Formula & Symmetry & System & Theory & Result \\
\hline
Cs₂LiGdI₆ & Fm3̄m & - & r²SCAN+rVV10 & I 5p-band center vs. VBM (occupied states) -1.32 eV \\
bcc SF₆ & - & at 4 GPa & HSE06+BSE & E_b (lowest direct exciton) 4.245 eV; E_X (lowest bright state) 7.061 eV; 589 nm refractive index with excitonic contributions included 1.434 \\
Ti₂ON₂ & P1 & - & self-consistent phonons (a learned potential corrected by r²SCAN, on DFT's structure as the potential relaxed it when warm) & SCPH stabilisation temperature with a machine-learned force field corrected to the r2SCAN level 0.0 K; lattice anharmonicity σ at room temperature (SCPH with an r²SCAN-corrected force field, zero-point effects omitted) 0.22; static frequency of the softest cell-doubling mode at room temperature (SCPH, r2SCAN-corrected potential) 105 cm⁻¹; static ω(Γ) of the lowest optical branch at room temperature (SCPH, ML potential corrected to r2SCAN) 149 cm⁻¹; lowest optical phonon frequency at q = 0 in the static limit, if the mode is polar, at room temperature from SCPH with a machine-learned potential corrected to r2SCAN 149 cm⁻¹; lowest static phonon frequency in the supercell at room temperature (SCPH, r2SCAN-corrected potential) 105 cm⁻¹ \\
Sr2SnO4 & Cmce & La on Sr's site, in the growth that favours it most & r²SCAN with HSE06 band edges & defect formation energy at mid-gap -0.69 eV \\
TiCu3Al2 & P63/mmc & - & r²SCAN & shortest Cu–Al bond length 2.42 Å; shortest Ti–Cu bond length 2.67 Å \\
MgCd₃STe₃ & R3m & - & PET-OMat-S (machine-learned potential) & G_H 13.49 GPa; Young's modulus E in the Hill approximation 36.11 GPa; elastic stiffness constant C11 58.33 GPa; elastic stiffness constant C12 27.84 GPa; elastic stiffness constant C13 24.14 GPa; elastic stiffness constant C33 66.32 GPa \\
I4/mcm Cr₅B₃(001) on an I4₁/a SrZnF₄(001) substrate & - & - & r²SCAN+rVV10 & minimum atom–atom distance between film and substrate 1.92 Å; dipole potential step across the interface 1.42 eV \\
YMn₂GeSi & I4mm & - & r²SCAN & shortest Ge–Si bond length 2.45 Å; shortest Mn–Si bond length 2.45 Å; shortest Y–Si bond length 3.11 Å \\